Simulation summary

[r²SCAN+rVV10] trigonal ZnAl2SnO6 in P-3m1, #164: volume per atom = 11.1 Å³ per atom
[DFT (r2SCAN)] half-Heusler MgCuSb in F-43m: reflectance (λ = 450 nm) = 52 %, reflectance (λ = 550 nm) = 47 %, reflectance (λ = 633 nm) = 44 %, reflectance (λ = 650 nm) = 44 %
[DFT (r2SCAN)] CsKRb2Te2 in P-3m1: elastic modulus C13 = 5.66 GPa, elastic modulus C33 = 16.15 GPa, elastic modulus C44 = 8.21 GPa, Poisson's ratio (Voigt–Reuss–Hill average) = 0.309, v_L (polycrystal) = 2.368 km s⁻¹, polycrystalline transverse sound velocity = 1.244 km s⁻¹
[hybrid DFT (HSE06)] Na3CuFe3O8 in R-3m: largest sphere-integrated Fe moment magnitude = 4.02 μB, largest sphere-integrated Cu moment magnitude = 1.06 μB, largest sphere-integrated O moment magnitude = 0.39 μB
[r²SCAN+rVV10] Tl2UOF5 in I4mm: spacing between the uppermost valence band and the next one of like spin = 2.06 eV
[DFT (r2SCAN)] orthorhombic Sn5C2Si3 in Imm2, #44: volumetric mass density = 5.071 g cm⁻³, average nearest-neighbour interatomic distance = 2.395 angstrom, lattice parameter along the a axis = 3.851 angstrom, lattice constant b = 4.048 angstrom, c-axis lattice parameter = 29.49 angstrom, C-site bond length averaged over the 4 nearest neighbours = 2.203 angstrom
[DFT (PBE)] tetragonal OsAl2 in I4/mmm, #139: volume per atom = 14.1 Å³ per atom
[DFT (r2SCAN)] tetragonal HfTiRh in P4/nmm, #129: density of states at the Fermi energy = 0.54 per eV per atom
[r²SCAN with spin–orbit coupling] tetragonal MnFe3Si8 in P4/mmm, #123: anisotropy constant K = -0.12 MJ/m³, E_MAE = -0.12 meV per magnetic atom, net spin magnetization = 0.10 T
[DFT (r2SCAN)] orthorhombic TiNi6Al5 in Immm, #71: lightness in the CIE L*a*b* color space = 75, a* (CIELAB colour) = 1, b* coordinate in CIELAB colour space = 2, C*_ab = 2
[DFT (r2SCAN)] hexagonal vanadium(II) selenide in P63/mmc, #194: gravimetric heat capacity (T = 300 K) = 0.365 J/(g K)
[LAK] tetragonal ScAsS in P4/nmm, #129: volume per atom = 18.7 Å³ per atom